Q: What does r2SCAN meta-GGA give for gamma-magnesium orthogermanate (under uniaxial strain of +3% in the [001] direction, other dimensions fixed)?
A: The calculated smallest valence-to-conduction band gap at the same k-point is 3.894 eV.
Experiment gives Mg2GeO4 (spinel, Fd-3m) an optical gap of 5.1 eV (film, spectroscopic ellipsometry).

Q: What does r2SCAN + SOC give for C18H18ClNO (P-1)?
A: The magnitude of the valence-band spin splitting is 0.00 meV, the coefficient α of the SOC-induced valence-band spin splitting is 0.00 eV Å, the magnitude of the conduction-band spin splitting is 0.00 meV and the k-linear conduction-band spin-splitting coefficient is 0.00 eV Å.

Q: What does r2SCAN+rVV10 give for sodium lead erbium chloride (NaPbErCl6) (P-31c) (remark: 4f levels left out)?
A: The energy above the convex hull is 21 meV/atom, the ρ_calc is 4.05 g/cm³ and the DFT+SOC formation energy is -2.114 eV per atom.

Q: What does r2SCAN meta-GGA give for francium silver scandium fluoride (Fr2AgScF6) (Fm-3m)?
A: The splitting of the top two valence bands is 0.00 eV.

Q: What does r2SCAN meta-GGA give for lithium rhodium phosphide (Li2Rh2P) (P4/mbm)?
A: The distance between the nearest rhodium and phosphorus atoms is 2.21 Å and the distance between the nearest lithium and rhodium atoms is 2.61 Å.

Task: estimate the r2SCAN+rVV10 result for the Sr3Ti2O7(001)/CdTe(110) interface.
Answer: ideal work of separation (W_sep) 0.380 J/m2, shortest interatomic distance across the interface 2.14 Å and dipole potential step across the interface -1.59 eV

Task: estimate the r2SCAN+rVV10 result for barium indium gallium selenide (Ba2InGaSe5) (Cmc2_1) (remark: without LO-TO splitting).
Answer: maximum zone-center phonon frequency (no LO-TO splitting) 281 cm-1

Q: What does r2SCAN meta-GGA give for rubidium lead niobium oxide (RbPbNbO4) (P2_1/m)?
A: The calculated band gap Eg is 3.95 eV.